Calculations on Cs2CuNbSe4 (space group Fddd) with DFT-PBEsol yield a conventional cell volume (64 atoms) of 2081 Å³.
Calculations on VB2 (vanadium diboride) (space group #194) with DFT-PBEsol yield a cell volume of 98.13 Å³, a number of atoms in the cell of 12 and a volume per atom of 8.177 Å³.
With DFT (r2SCAN), we obtain for Al2LiNi (space group #123) a conventional cell volume of 51.96 Å³, a number of atoms in the cell of 4 and a volume per atom of 12.99 Å³.
With r²SCAN+rVV10, we obtain for Cl6GaK2Np (space group #146) a unit cell volume (hexagonal axes) of 954.0 Å³, a number of formula units Z of 3 and a volume per atom of 31.80 Å³.
With MACE-MPA-0 (machine-learned potential), we obtain for CdMg2O6Zn3 (space group #156) a unit cell volume (Z = 1) of 156.1 Å³ and a volume per atom of 13.00 Å³.
Calculations on Eu2PdZn (space group #26) with DFT (r2SCAN) yield a cell volume of 210.4 Å³ and a number of formula units Z of 2.
With DFT-PBEsol, we obtain for MoNiSi2 (space group #129) a cell volume V (Z = 2) of 102.4 Å³.
Calculations on FMnO3Ta (space group #7) with r²SCAN+U yield a unit cell volume of 144.7 Å³ and a number of formula units Z of 2.
Calculations on InP5Zn4 (space group #10) with r²SCAN+rVV10 yield a conventional cell volume of 790.0 Å³ and a number of formula units Z of 4.
Calculations on W3O4F10 (space group P1) with r²SCAN+D4 yield a unit-cell volume of 246.7 Å³ and a number of atoms in the cell of 17.
With DFT (r2SCAN), we obtain for NbV5C3 (space group C2/m) a volume of the unit cell of 418.0 Å³ and a number of atoms in the cell of 36.
With PET-MAD-S 1.6+D3(BJ) (machine-learned potential), we obtain for CdMgSe2 (space group #156) a cell volume of 108.3 Å³, a number of atoms in the cell of 4 and a volume per atom of 27.08 Å³.